Simulation summary

TiPdCuGa (space group F-43m) / r²SCAN / elastic stiffness constant C11 167 GPa / elastic stiffness constant C12 160 GPa / elastic stiffness constant C44 87.9 GPa
CoCu2Al4 (space group R-3m) / HISS / N(E) within ~0.2 eV of E_F 0.227 states/eV per atom / spin polarization ratio near the Fermi energy 10.89 % / highest spin moment of any atom 1.818 Bohr magnetons
YScTa2N4O2 (space group Cm) / r2SCANh (remark: doubtful: it includes the strain energy of another functional's geometry) / alloy formation enthalpy from the Ima2 parent compounds YTaN2O and ScTaN2O 3.921 meV per atom
CsTl2TeSe (space group P21/m) / r2SCAN+rVV10 / principal EFG component V_zz at the Se site 18.2 ×10²¹ V/m² / asymmetry parameter of the electric field gradient at Se 0.38
Sn3SSe2Te3 (space group P3m1) / LDA / N(E) within ~0.2 eV of E_F 0.328 states/eV per atom
BaCa4Cu2N4 (space group P4/ncc), at T = 300 K / r²SCAN / phonon frequency below which 50% of the heat is carried 51 cm-1 / phonon frequency below which 90% of the heat is carried 156 cm-1
LiNb3O8 (space group C2/c) / r²SCAN / elastic stiffness constant C44 59.2 GPa / elastic stiffness constant C55 71.7 GPa / elastic stiffness constant C66 52.2 GPa / elastic stiffness constant C15 11.6 GPa / elastic stiffness constant C25 10.8 GPa / elastic stiffness constant C35 12.0 GPa
KVN2 (space group C2/c) / r2SCAN+rVV10 / computed bandgap 1.39 eV
bixbyite diindium trioxide, Ti_In–C_O / HSE06 (remark: shallow levels aren't counted) / most negative stable charge state 1 e
Th2BC (space group Cmcm) / r²SCAN / compression modulus 103 GPa
In0.5Al0.5P/Al0.25Ga0.75As0.9375P0.0625 on GaAs(001) / HSE06 + SOC / conduction band offset ΔE_c (positive if lower in In0.5Al0.5P) 0.081 eV / valence band offset ΔE_v (positive if lower in Al0.25Ga0.75As0.9375P0.0625) -0.608 eV / computed bandgap of In0.5Al0.5P 2.199 eV / computed bandgap of Al0.25Ga0.75As0.9375P0.0625 1.672 eV
Zr6Zn5Ga (space group Immm), (011) face, Zr-terminated, with Zn, Zr, Zn, Zr, Zn, Zr and Ga beneath / r²SCAN / E_vac − E_F 3.47 eV